Computed values

Q: What does hybrid DFT (HSE06) give for TiSi3O8 (space group Pmmm)?
A: The theoretical lowest direct bandgap is 2.709 eV.